First-principles data

crystal & symmetry & system & method & remark & result \\
\hline
Y$_{4}$Ni$_{2}$InGe$_{4}$ (yttrium nickel indium germanide) & C2/m, monoclinic & - & r2SCAN & - & ⟨q$_{Bader}$⟩(Y) 1.61 e; ⟨q$_{Bader}$⟩(Ni) -0.61 e; ⟨q$_{Bader}$⟩(In) -0.60 e; ⟨q$_{Bader}$⟩(Ge) -1.15 e \\
caoxite (CaC$_{2}$O$_{4}$·3H$_{2}$O) & - & - & r2SCAN+rVV10 & - & elastic stiffness C44 21.4 GPa; elastic stiffness C55 14.9 GPa; elastic stiffness C66 9.8 GPa; elastic stiffness C14 -5.0 GPa; elastic stiffness C15 7.4 GPa; elastic stiffness C16 0.4 GPa \\
HfNb$_{3}$O$_{6}$ (hafnium niobium oxide) & R-3, rhombohedral & - & r2SCAN + SOC & The undoped crystal's own electrons and holes change the coefficient by 10 μV/K or more up to 10¹⁸ per cm³ at 900 K, and the second set's often at heavier doping and lower temperature too. Those values hang on the gap, and on giving electrons and holes the same relaxation time. r2SCAN usually makes a gap too narrow. HSE06 gives these bands a gap of 2.00 eV & undoped Seebeck coefficient α at 900 K (scattering rate ∝ DOS) 503 uV/K \\
Sr3Ga2O6 & I4/mmm & Ga on Sr's site, site 2a at 0 0 0 & DD-RSH-CAM & - & (+/0) donor level above the valence band 4.31 eV; donor ionization energy (+/0) 0.02 eV; acceptor ionization energy (0/-) 4.31 eV; (0/-) acceptor level below the conduction band 0.02 eV \\
BaNb$_{2}$F$_{12}$ (barium niobium fluoride) & P1, triclinic & - & HSE06 & - & calculated minimum vertical gap between the valence and conduction bands 6.93 eV; calculated SOC-corrected band gap 6.91 eV \\
rubidium dodecahydro-closo-dodecaborate (Rb$_{2}$B$_{12}$H$_{12}$) & Fm-3, cubic & negative charge carriers (e⁻) & r2SCAN + SOC & - & S at carrier concentration 1e+18 cm⁻³ and T = 300 K -418 uV/K; S at carrier concentration 1e+19 cm⁻³ and T = 300 K -226 uV/K; S at carrier concentration 1e+20 cm⁻³ and T = 300 K -76 uV/K \\
Nb3Sb & Pm-3n & - & r2SCAN & - & occupation n_4d per Nb atom 4.4; occupied Nb 4d band centre relative to E$_{F}$ -1.88 eV; occupation n_5s per Sb atom 1.3; occupied Sb 5s band centre relative to E$_{F}$ -10.59 eV; occupation n_5p per Sb atom 3.3; occupied Sb 5p band centre relative to E$_{F}$ -4.19 eV \\
Mg$_{2}$Hg$_{3}$Zn$_{2}$Te$_{7}$ (magnesium mercury zinc telluride) & R3m, rhombohedral & - & PBEsol & doubtful: the gap is so narrow that the bands may be crossed or inverted & calculated E$_{g}$ 0.12 eV \\